Computed values

arsenic(III) fluoride (space group Pna21) by r2SCAN+rVV10 => energy separation between the two highest valence bands 0.32 eV